DFT results

With a learned potential, harmonic, on a structure that the potential relaxed and DFT didn't, we obtain for W5Mn2B6 (Amm2) an upper-to-lower edge frequency ratio of the lowest phonon band gap (machine-learning potential, 1 if no gap) of 1.05, a MLIP zero-point energy E_ZPE of 67.7 meV atom⁻¹ and a vibrational entropy at 298 K by a learned potential of 255 J/(mol K).
With PBEsol, we obtain for half-Heusler ScNiBi (F-43m) a min. optical phonon freq. at Γ (imag. as negative) of 180.8 cm-1, an average linear thermal expansion coefficient at 300 K of 10.89 ppm/°C, an average Grüneisen parameter at 300 K of 1.648, an isobaric heat capacity Cp at T = 300 K of 71.85 J/(mol K) and an absolute entropy at 298.15 K of 101.19 J/(mol K).